1. SrGeO$_{3}$ (C2/c): r²SCAN static k value 9.7; vs observed: SrGeO3 (perovskite, Pm-3m): static permittivity = 100 (approximate, powder compact, capacitance at 100 kHz, decompressed high-pressure phase, far-IR reflectivity and capacitance)
2. Rh$_{3}$Fe$_{2}$Si (P4/nmm): r²SCAN largest local moment 3.40 μB, magnetization 1.23 T, spin polarization ratio at the Fermi energy (absolute value) 41 %, energy gain of the FM state over the most stable alternative spin configuration 14 meV per magnetic atom
3. Ga5N2PAs2 (R3m): r²SCAN mass density 5.297 g/cm^3, nearest-neighbor distance averaged over all atoms 2.161 angstrom, unit-cell parameter a 3.663 angstrom, unit cell dimension c 45.12 angstrom, average distance from the Ga site to its first coordination shell 2.262 angstrom
4. Tl$_{4}$AtCl$_{3}$ (Cmmm): r2SCAN+rVV10 VB1–VB2 splitting 0.22 eV
5. CdSr$_{2}$Ge$_{2}$OS$_{6}$ (P-42$_{1}$m): rVV10 E$_{form}$ -1.29 eV per atom
6. Pt$_{4}$CrV (Pmmn): PBEsol E$_{form}$ -0.41 eV per atom
7. CdNaF$_{3}$ (R3c), under uniaxial strain of -1% in the [11-20] direction: DD-PBE0 calculated direct band gap 8.331 eV, optical transition energy (median) 18.13 eV
8. Rh (111) coating on ZrO$_{2}$ (110) (polar orthorhombic hafnia type): r2SCAN+rVV10 with HSE06 band edges Schottky barrier height for electrons 2.66 eV